Crystal; Symmetry; Functional; Distance to the convex hull [meV/atom]; Cohesive energy [eV/atom]; Electronic density of states at the Fermi level N(EF) [per eV per atom]; γ_bare [mJ/(mol K²)]; Density ρ [g/cc]
Ti5Fe7; P-3m1; r²SCAN; 55; 4.84; 0.60; 17.0; 6.39
trigonal MnRhAs2; P-3m1; r²SCAN; 57; 4.06; 0.34; 3.24; 7.49